## Ti4N5 in I4/m
DFT-PBEsol results
phonon-limited resistivity at 300 K along the best direction: 37.64 μΩ cm
ratio of the highest to the lowest resistivity by direction: 1.21
phonon-limited resistivity at 77 K by Ziman's formula: 3.55 μΩ cm
rise of the phonon-limited resistivity with temperature at 300 K: 0.452 % per K
Drude lifetime of the electrons at 300 K: 8.3 fs
plasma energy in PBEsol: 3.71 eV